When ThHf2O6 (P321) is calculated with r2SCAN+rVV10, the unit cell volume is 107.5 Å³, the number of formula units Z is 1 and the volume per atom is 11.94 Å³.
When Pd7Be (R3) is calculated with r²SCAN, the unit cell volume (hexagonal axes, Z = 6) is 691.7 Å³.
We ran PET-OMAD-S (machine-learned potential) on WAgGa2 (P4/mmm) and found that its unit cell volume is 61.53 Å³ and its number of formula units Z is 1.
We ran r2SCAN+rVV10 on Tl2HfCl4F2 (C2/m) and found that its unit cell volume (18 atoms) is 424.8 Å³.
When RhPtCuZn (F-43m) is calculated with r²SCAN, the unit cell volume is 213.6 Å³, the number of formula units Z is 4 and the volume per atom is 13.35 Å³.
When GeZrO4 (P21/c) is calculated with GGA-PBE, the unit cell volume is 136.2 Å³ and the number of formula units Z is 2.
We ran PET-MAD-S 1.6 (machine-learned potential) on IrAgS4 (P2/m) and found that its unit cell volume (6 atoms) is 114.6 Å³ and its volume per atom is 19.09 Å³.
We ran GGA-PBEsol on Pd (Fm-3m) and found that its unit cell volume (4 atoms) is 58.35 Å³ and its volume per atom is 14.59 Å³.